Within PET-OMat-S (machine-learned potential), orthorhombic Al$_2$Pt$_2$CoLa in Cccm, #66 is found to have a bulk modulus K of 133 GPa.

Within r2SCAN+rVV10, the (112) surface of SrGa2B2O7 in Cmcm is found to have a surface energy γ of 1.19 J m-2.